DFT results

[PBEsol] Cs2MoOBr5 (I4mm): volume of the conventional unit cell = 591.9 Å³, number of formula units Z = 2
[r²SCAN+rVV10] Li4ZnO3 (Pmn21): unit cell volume (16 atoms) = 144.0 Å³, volume per atom = 9.000 Å³
[AM05] LaAuZn2In (F222): conventional cell volume (Z = 4) = 409.7 Å³, volume per atom = 20.48 Å³
[PBEsol] Chevrel-phase SnMo6S8: cell volume V (hexagonal axes) = 806.0 Å³, number of formula units Z = 3, volume per atom = 17.91 Å³
[PBEsol] Na4GaI3Cl2 (Cm): unit-cell volume = 579.1 Å³, number of atoms in the cell = 20, volume per atom = 28.96 Å³
[r2SCAN] Sc3Co2Si4 (C2/m): unit-cell volume (Z = 2) = 275.0 Å³
[MS-B86bl] potassium astatide (P63/mmc): conventional cell volume = 266.3 Å³, number of formula units Z = 2
[PBE] SnSi5C6 (R3): volume of the conventional unit cell (hexagonal axes) = 410.3 Å³, number of formula units Z = 3, volume per atom = 11.40 Å³
[PBE+D3] Li2Sr2Mg2O5 (P-3m1): unit cell volume (11 atoms) = 131.4 Å³
[r²SCAN+U] Cr4WF12 (I4/mmm): cell volume V (34 atoms) = 509.3 Å³
[PBEsol] Cd3SSeTe (Cc): unit-cell volume (24 atoms) = 692.2 Å³, volume per atom = 28.84 Å³
[PBEsol] SrBi2Se6 (P-31m): unit cell volume = 275.7 Å³, number of formula units Z = 1